Calculated properties

| crystal | symmetry | case | functional | median group velocity v$_g$ of the heat carriers in the most thermally resistive direction [km s⁻¹] | median lifetime of phonons carrying heat along the worst-conducting direction [ps] |
|---|---|---|---|---|---|
| BaAu2SiTe4 | I222 | at 300 K | r2SCAN+rVV10 | 0.71 | 6.1 |
| ZnSiP | Cm | at 600 K | r2SCAN+rVV10 | 1.7 | 2.7 |
| triclinic BaFe$_2$(PO$_4$)$_2$ | #1 | temperature: 600 K | r2SCAN+U | 1.8 | 3.2 |
| tetragonal ordered In$_{0.5}$Al$_{0.5}$Se | #140 | temperature: 600 K | r2SCAN+rVV10 | 1.2 | 3.8 |